Crystal, Symmetry, Case, Method, Frequency below which heat is carried (50%) [cm-1], Frequency below which heat is carried (90%) [cm-1]
Sc2Ti2O7, C2/m, calculated at 600 K, r2SCAN, 76, 376
SrAl2Se4, Cccm, calculated at 600 K, r²SCAN+rVV10, 46, 163
PdNb2O6, C2/c, calculated at 600 K, r2SCAN, 65, 269
AlSe, P63mc, calculated at 600 K, r²SCAN+rVV10, 67, 113
CuAl2Cr3S8, R3m, at 600 K, r2SCAN, 47, 112
MgMnGa4Se8, C2, calculated at 600 K, r²SCAN+rVV10, 35, 71
Ca2ZnAsP, Cmc21, at 300 K, r2SCAN, 57, 159
SrSnIrO6, P-31c, at 300 K, r2SCAN, 56, 115